Computed values

According to HSE06, glassy In–Ga–Zn–O (14.3 at.% In, 14.3 at.% Ga, 14.3 at.% Zn and 57.1 at.% O) (remark: a learned potential made the glass) has a calculated band gap with tail states included of 2.69 eV.
According to r2SCAN+U, PbMgCoF6 [P-31c] has a hull distance of 25 meV per atom, a mass per unit volume of 5.23 g/cm3 and a DFT+SOC formation energy of -2.862 eV per atom.
At the LAK level, tetragonal ordered TaW0.5Mo0.5 [P4/mmm] shows a formation energy from the elements of -0.13 eV per atom.
At the r²SCAN level, Na3TeO3F3 [R3] shows a hull distance of 38 meV per atom, a cohesive energy of the solid of 3.77 eV per atom, a mass per unit volume of 3.76 g/cm3 and a DFT+SOC formation energy of -2.098 eV per atom.
At the r²SCAN level, tetragonal Sr2RhAu3Sn4 intermetallic [P-4m2] shows a Sr-site Vzz of 1.01 ×10²¹ V/m², a η of the EFG at Sr of 0.89, an absolute value of eQV_zz/h at the strontium nucleus of 7.43 MHz, a highest Sr NQR frequency of 1.16 MHz and a η of the EFG at Rh of 0.00.
At the r²SCAN level, C on Si's site next to N on Si's site in diamond cubic Si [Fd-3m] shows a binding energy of the complex for C_Si^0 + N_Si^0 -> (C_Si–N_Si)^0 (positive if bound) of 0.60 eV and a binding energy of the complex for C_Si^0 + N_Si^- -> (C_Si–N_Si)^- (positive if bound) of 0.92 eV.
According to r²SCAN, rhombohedral VCu12As3S16 [R3c] has a formation energy from the elements of -0.39 eV per atom.
At the r²SCAN level, tetragonal manganese platinum phosphide (MnPt5P) [P4/mmm] shows an absolute local spin moment on Mn including SOC of 4.19 μB, an absolute local spin moment on Pt including SOC of 0.10 μB and a net spin moment with SOC of 4.67 μB per formula unit.
According to r2SCAN+rVV10, C11H15N5OS2 [P-1] has a m*_DOS (electrons) of 12 m₀, a conduction band effective density of states Nc at 300 K of 1.1e+21 per cm³, an E_CB2 − E_CB1 of 0.10 eV, a m*_DOS,h of 17 m₀, an effective DOS Nv (T = 300 K) of 1.8e+21 per cm³ and an energy offset between the first and second valence bands of 0.00 eV.
According to r2SCAN+rVV10, rhombohedral potassium calcium cerium sulfide (K4CaCe3S8) [R-3m] has a magnetic moment per atom of 0.12 μB/atom.
At the r2SCAN+rVV10 level, monoclinic rubidium cerium bismuth selenide (Rb2CeBiSe4) [P2/m] shows a NN Bi–Se separation of 2.97 Å, a NN Ce–Se separation of 2.99 Å and a NN Rb–Se separation of 3.42 Å.
At the GW (G₀W₀@HSE06) level, monoclinic HgCu2SiTe3Se [Cm] shows a VBM quasiparticle weight Z of 0.76 and a CBM quasiparticle weight Z of 0.79.
At the HSE06 level, orthorhombic ordered Ga0.2Al0.8Sb [Imm2] shows a κph(300 K) along a from HSE06 Boltzmann transport calculations of 44.99 W m-1 K-1, a HSE06 phonon thermal conductivity in the b direction at 300 K from Boltzmann transport theory of 34.11 W m-1 K-1, a HSE06 lattice thermal conductivity κ_lat in the c direction at 300 K from the phonon Boltzmann equation of 39.53 W m-1 K-1, a phonon mean-free-path at a normalised accumulated thermal conductivity of 0.5 at 300 K (Peierls–Boltzmann equation, HSE06) of 750.8 nm, an isotropic average of κl at 300 K in the absence of isotopic disorder (HSE06 Boltzmann transport calculation) of 40.40 W m-1 K-1 and a proportion of heat-carrying phonon scattering due to 4-phonon interactions at 300 K (Peierls-Boltzmann equation, HSE06 hybrid functional) of 14.6 %.
According to rev-vdW-DF2, the tetragonal HfGeTe (100) surface [P4/nmm] (7.7 Å film) has an electronic density of states near the Fermi level (within about 0.2 eV) of 0.263 states/eV per atom.
According to r²SCAN, double perovskite NbNdBa2O6 (remark: without LO-TO splitting) has a maximum zone-center phonon frequency (no LO-TO splitting) of 778 1/cm.
At the HSE06 level, ZrMnCoGe [F-43m] shows a lowest zone-center optical phonon frequency (negative if imaginary) of 201.4 1/cm.
According to GGA-PBEsol, tetragonal titanium molybdenum telluride (Ti4MoTe4) [I4/m] has a magnetic moment per atom of 0.00 μB/atom.
According to HSE06+SOC, orthorhombic bismuth indium sulfide (BiIn2S4) [Imma] has an intrinsic charge-carrier density (ni, 300 K) of 2.4e+21 per cm³, an intrinsic charge-carrier density (ni, 600 K) of 2.4e+21 per cm³ and an intrinsic charge-carrier density (ni, 900 K) of 2.4e+21 per cm³.
According to HSE06, a Ce-for-Si substitution in glassy Na–Si–O (22.2 at.% Na, 22.2 at.% Si and 55.6 at.% O) (remark: this method missed its lab check; a learned potential made the glass; HSE06 spreads holes too much in silica) has a standard deviation over sites of the vertical charge transition level above the VBM, charge 0 to -1 of 0.59 eV and a standard deviation over sites of the vertical charge transition level above the VBM, charge -1 to 0 of 0.57 eV.
At the vdW-DF-cx level, a neutral Rh-site vacancy in tetragonal RhPt2Zn4 intermetallic [I4/mmm] (28-atom cell) shows an electronic density of states near the Fermi level (within about 0.4 eV) of 0.339 states/eV per atom.
At the HSE06 level, the rhombohedral ordered LiTa0.5Nb0.5O3 (10-10) surface [R3] (2 O termination above Li2TaNbO2, from the bulk band edges) shows an E_vac − E_CBM of 3.13 eV.
According to HSE06+SOC, triclinic barium bismuth oxide (Ba2BiO4) [P1] has a Seebeck coefficient α without doping (third most conductive axis, T = 300 K) of -320 μV K⁻¹, a Seebeck coefficient α without doping (third most conductive axis, T = 600 K) of -30 μV K⁻¹ and a Seebeck coefficient α without doping (third most conductive axis, T = 900 K) of 74 μV K⁻¹.
At the r2SCAN+rVV10 level, rhombohedral PO2 [R3m] shows a bulk modulus of 54 GPa.
According to r²SCAN, the α-ZnP2 (001) surface (Zn termination above P) has a calculated E_gap at the surface of 1.63 eV.